Simulation summary

At the r2SCAN+rVV10 level, Cd1 Cs2 S8 U3 (R3m) shows a local magnetic moment on U of 1.92 μ_B.
At the r2SCAN meta-GGA level, Ag1 F2 Mn1 Se1 (P4/mmm) shows a local magnetic moment on Mn of 3.69 μ_B, a local magnetic moment on Se of -0.06 μ_B and a local magnetic moment on F of 0.06 μ_B.
At the r2SCAN meta-GGA level, inverse Heusler Mn2RhGa shows a local magnetic moment on Rh of 0.20 μ_B and a local magnetic moment on Ga of 0.05 μ_B.
At the r2SCAN+U level, Cu3 Mn1 O16 P4 (Pm) shows a local magnetic moment on Mn of 3.29 μ_B.
At the r2SCAN meta-GGA level, Fe6 Ga6 U1 (Immm) shows a local magnetic moment on U of -2.31 μ_B.
According to r2SCAN+U, F8 Na2 V1 Y1 (Cmmm) has a local magnetic moment on V of 1.51 μ_B.
At the r2SCAN meta-GGA level, As1 Cr2 Na2 Se6 (C2/m) shows a local magnetic moment on Cr of 2.82 μ_B.
At the r2SCAN+U level, F6 O1 Pb2 V1 (C2/c) shows a local magnetic moment on V of 0.74 μ_B and a local magnetic moment on O of -0.11 μ_B.